Computed values

Task: estimate the r2SCAN meta-GGA result for In2IrO6 in P42/mnm.
Answer: bulk modulus B_0 187 GPa